DFT results

formula	space group	functional	formation energy [eV per atom]
Na2PtI6	P312	r²SCAN+rVV10	-0.66